DFT results

Fe5Al3 [Cmmm] (uniaxial strain ε = +0.75% along [001]) was studied in DFT-PBEsol, where its maximum distance from Fe to its first-shell neighbors equals 2.917 Å and its mean transverse normal strain equals -0.178 %. Ti3NbFe [C2/m] (at 8 GPa) was studied in DFT-r2SCAN, where its maximum distance from Fe to its first-shell neighbors equals 2.571 Å and its ΔV/V equals -4.775 %.